Computed values

## Ca₂YMoO₆ (C2/m)
r2SCAN+U shifted to the HSE06 gap results
n∞: 2.15
high-frequency dielectric constant: 4.60
589 nm refractive index: 2.25
optical anisotropy Δn in the long-wavelength limit: 0.093
birefringence at a wavelength of 589 nm: 0.112
direct absorption onset at α = 1 μm⁻¹: 2.75 eV

## ordered Hf₀.₇₅Zr₀.₂₅O₂ (I4̄2m), inner-shell 1s electrons of O atoms
HSE06 results
core-electron binding energy (CEBE) measured from the VB top: 526.36 eV

## (21̄1̄2)-oriented Ni₂Se₃ surface (P3̄1c)
r2SCAN+rVV10 results
surface energy σ: 0.69 J/m²

## NbW5Mo6 (Immm)
PBEsol results
density of states within about 0.4 eV of the Fermi energy: 0.504 states/eV per atom